Computed values

crystal & symmetry & method & result & experiment \\
\hline
CaIn15Sn4 & P4/mmm & DFT (r2SCAN) & crystal binding energy relative to isolated atoms 2.58 eV atom⁻¹; density of states at the Fermi energy 0.44 per eV per atom; bare linear specific-heat coefficient γ_b 21.0 mJ/(mol K²); crystal density 6.98 g/cm3; formation enthalpy with spin-orbit coupling -0.028 eV atom⁻¹ & - \\
AuIn4 & Ccce & DFT (r2SCAN) & crystal binding energy relative to isolated atoms 2.77 eV atom⁻¹; density of states at the Fermi energy 0.40 per eV per atom; bare linear specific-heat coefficient γ_b 4.70 mJ/(mol K²); crystal density 8.77 g/cm3; formation enthalpy with spin-orbit coupling -0.173 eV atom⁻¹ & - \\
In3Sn2 & Immm & DFT (r2SCAN) & crystal binding energy relative to isolated atoms 2.65 eV atom⁻¹; density of states at the Fermi energy 0.47 per eV per atom; bare linear specific-heat coefficient γ_b 5.55 mJ/(mol K²); crystal density 7.19 g/cm3; formation enthalpy with spin-orbit coupling 0.092 eV atom⁻¹ & - \\
Sr2NiPdN & P4/mmm & DFT (r2SCAN) & crystal binding energy relative to isolated atoms 4.01 eV atom⁻¹; density of states at the Fermi energy 0.37 per eV per atom; bare linear specific-heat coefficient γ_b 4.40 mJ/(mol K²); crystal density 5.81 g/cm3 & - \\
NpSi & Cmcm & DFT (r2SCAN) & crystal binding energy relative to isolated atoms 5.11 eV atom⁻¹; density of states at the Fermi energy 0.70 per eV per atom; bare linear specific-heat coefficient γ_b 3.32 mJ/(mol K²); crystal density 9.80 g/cm3; formation enthalpy with spin-orbit coupling -0.555 eV atom⁻¹ & - \\
CsPdNpTe3 & P21/m & r2SCAN+rVV10 & crystal binding energy relative to isolated atoms 3.95 eV atom⁻¹; density of states at the Fermi energy 0.29 per eV per atom; bare linear specific-heat coefficient γ_b 4.08 mJ/(mol K²); crystal density 6.55 g/cm3; formation enthalpy with spin-orbit coupling -0.992 eV atom⁻¹ & - \\
In6Bi & R-3 & DFT (r2SCAN) & crystal binding energy relative to isolated atoms 2.37 eV atom⁻¹; density of states at the Fermi energy 0.46 per eV per atom; bare linear specific-heat coefficient γ_b 7.63 mJ/(mol K²); crystal density 7.66 g/cm3; formation enthalpy with spin-orbit coupling 0.013 eV atom⁻¹ & - \\
Zr3Zn4In2 & C2/m & DFT (r2SCAN) & crystal binding energy relative to isolated atoms 3.44 eV atom⁻¹; density of states at the Fermi energy 0.42 per eV per atom; bare linear specific-heat coefficient γ_b 8.82 mJ/(mol K²); crystal density 7.56 g/cm3 & - \\
V4GaAl & Cmmm & DFT (r2SCAN) & crystal binding energy relative to isolated atoms 4.42 eV atom⁻¹; density of states at the Fermi energy 0.82 per eV per atom; bare linear specific-heat coefficient γ_b 11.52 mJ/(mol K²); crystal density 5.93 g/cm3 & - \\
CsHg3F9 & P6/mmm & DFT (r2SCAN) & crystal binding energy relative to isolated atoms 2.39 eV atom⁻¹; density of states at the Fermi energy 0.31 per eV per atom; bare linear specific-heat coefficient γ_b 9.4 mJ/(mol K²); crystal density 6.00 g/cm3; formation enthalpy with spin-orbit coupling -1.627 eV atom⁻¹ & - \\
Co5Ir & Pmmn & DFT (r2SCAN) & crystal binding energy relative to isolated atoms 5.11 eV atom⁻¹; density of states at the Fermi energy 0.68 per eV per atom; bare linear specific-heat coefficient γ_b 9.66 mJ/(mol K²); crystal density 11.59 g/cm3; formation enthalpy with spin-orbit coupling 0.015 eV atom⁻¹ & - \\
Ca2In8Ga & P4/mmm & DFT (r2SCAN) & crystal binding energy relative to isolated atoms 2.66 eV atom⁻¹; density of states at the Fermi energy 0.40 per eV per atom; bare linear specific-heat coefficient γ_b 10.3 mJ/(mol K²); crystal density 6.24 g/cm3 & - \\
pilsenite (Bi4Te3) & R-3m & r2SCAN+rVV10 & crystal binding energy relative to isolated atoms 2.73 eV atom⁻¹; density of states at the Fermi energy 0.02 per eV per atom; bare linear specific-heat coefficient γ_b 0.35 mJ/(mol K²); crystal density 8.35 g/cm3; formation enthalpy with spin-orbit coupling -0.157 eV atom⁻¹ & density 8.45 g/cm³ (pilsenite) \\
VCuZn3 & C2/m & DFT (r2SCAN) & crystal binding energy relative to isolated atoms 2.61 eV atom⁻¹; density of states at the Fermi energy 0.38 per eV per atom; bare linear specific-heat coefficient γ_b 4.45 mJ/(mol K²); crystal density 7.67 g/cm3 & - \\
Sc2Fe12P7 & Pm & DFT (r2SCAN) & crystal binding energy relative to isolated atoms 4.73 eV atom⁻¹; density of states at the Fermi energy 0.47 per eV per atom; bare linear specific-heat coefficient γ_b 23.3 mJ/(mol K²); crystal density 6.31 g/cm3 & - \\
Pu2RhCu3 & R-3m & DFT (r2SCAN) & crystal binding energy relative to isolated atoms 4.22 eV atom⁻¹; density of states at the Fermi energy 0.81 per eV per atom; bare linear specific-heat coefficient γ_b 11.52 mJ/(mol K²); crystal density 12.98 g/cm3; formation enthalpy with spin-orbit coupling -0.279 eV atom⁻¹ & - \\